First-principles data

Calculations on BaIn2Sn9 [R-3m, #166] with r²SCAN yield a (ρλ)_max (worst transport axis) of 17.9 ×10⁻¹⁶ Ω m².
Calculations on YCu2Ge2 [I4/mmm, #139] with r²SCAN yield a (ρλ)_max (worst transport axis) of 18.7 ×10⁻¹⁶ Ω m².
Calculations on HfTiMnCo [P4mm, #99] with r²SCAN yield a (ρλ)_max (worst transport axis) of 30.8 ×10⁻¹⁶ Ω m².
With r²SCAN, we obtain for Pd5AgAs [P4/mmm, #123] a (ρλ)_max (worst transport axis) of 20.1 ×10⁻¹⁶ Ω m².
Calculations on Ge3AsTe6 [P21/m, #11] with r2SCAN+rVV10 yield a (ρλ)_max (worst transport axis) of 102 ×10⁻¹⁶ Ω m².
Calculations on Sc2Cr4Si3C3 [C2/c, #15] with r²SCAN yield a (ρλ)_max (worst transport axis) of 94.3 ×10⁻¹⁶ Ω m².
Calculations on Y3Rh4Ge4 [Immm] with r²SCAN yield a (ρλ)_max (worst transport axis) of 37.0 ×10⁻¹⁶ Ω m².
Calculations on CaCo2GeC [Cmcm, #63] with r²SCAN yield a (ρλ)_max (worst transport axis) of 18.1 ×10⁻¹⁶ Ω m².
With r²SCAN, we obtain for Cu2GeF6 [P42/mnm] a (ρλ)_max (worst transport axis) of 493 ×10⁻¹⁶ Ω m².
With r²SCAN, we obtain for TaMnAl2 [P4mm, #99] a (ρλ)_max (worst transport axis) of 25.8 ×10⁻¹⁶ Ω m².
Calculations on Sc6Si2PSe3 [C2/m, #12] with r²SCAN yield a (ρλ)_max (worst transport axis) of 38.1 ×10⁻¹⁶ Ω m².
Calculations on SrWNiP2 [I-4m2, #119] with r²SCAN yield a (ρλ)_max (worst transport axis) of 24.9 ×10⁻¹⁶ Ω m².
Calculations on NaBa2O [Cmme] with r2SCAN+rVV10 yield a (ρλ)_max (worst transport axis) of 49.3 ×10⁻¹⁶ Ω m².
Calculations on Sr2AgIn3Ga4 [P-4m2] with r²SCAN yield a (ρλ)_max (worst transport axis) of 48.4 ×10⁻¹⁶ Ω m².
With r²SCAN, we obtain for SrGa2AlGe [Imm2, #44] a (ρλ)_max (worst transport axis) of 37.2 ×10⁻¹⁶ Ω m².
Calculations on V4GeC2As [P-6m2, #187] with r²SCAN yield a (ρλ)_max (worst transport axis) of 15.0 ×10⁻¹⁶ Ω m².
Calculations on TiIrCuZn [I-4m2, #119] with r²SCAN yield a (ρλ)_max (worst transport axis) of 21.8 ×10⁻¹⁶ Ω m².
Calculations on Zr5C3N2 [R-3m] with r²SCAN yield a (ρλ)_max (worst transport axis) of 21.2 ×10⁻¹⁶ Ω m².
Calculations on Y5Au4Zn [P4/mmm] with r²SCAN yield a (ρλ)_max (worst transport axis) of 21.0 ×10⁻¹⁶ Ω m².
With r²SCAN, we obtain for Zr5Ni2Pt [I4/mcm, #140] a (ρλ)_max (worst transport axis) of 34.4 ×10⁻¹⁶ Ω m².
With r²SCAN, we obtain for La2Rh2Ge [C2/c, #15] a (ρλ)_max (worst transport axis) of 27.8 ×10⁻¹⁶ Ω m².
With r²SCAN, we obtain for Y2AuSi3 [Fmmm] a (ρλ)_max (worst transport axis) of 30.2 ×10⁻¹⁶ Ω m².
Calculations on CuP [Cmcm, #63] with r²SCAN yield a (ρλ)_max (worst transport axis) of 13.3 ×10⁻¹⁶ Ω m².
With r²SCAN, we obtain for RhAuZn6 [Fmmm, #69] a (ρλ)_max (worst transport axis) of 14.0 ×10⁻¹⁶ Ω m².